First-principles data

## MoTi3Si4 in Pm, -4.5% biaxial strain in the (001) plane, other dimensions held
SevenNet-l3i5 (machine-learned potential) results
ΔE vs. the undeformed cell: 84.19 meV per atom
direction-averaged in-plane stress σ_ip (positive for tension): -22.16 GPa

## CdHgS2 in P3m1, +1.2% biaxial strain in the (0001) plane
DFT (LDA) results
ΔE vs. the undeformed cell: 1.995 meV per atom
direction-averaged in-plane stress σ_ip (positive for tension): 1.205 GPa

## Al5GaAs4Sb2 in P3m1, +3.6% shear strain between [0001] and [1-100]
DFT (r2SCAN) results
ΔE vs. the undeformed cell: 3.176 meV per atom
shearing stress: 1.128 GPa

## CoRu3MoTi3 in P4mm, +3% biaxial strain in the (100) plane, other dimensions held
HSEsol results
remark: doubtful
ΔE vs. the undeformed cell: 42.65 meV per atom
direction-averaged in-plane stress σ_ip (positive for tension): 15.31 GPa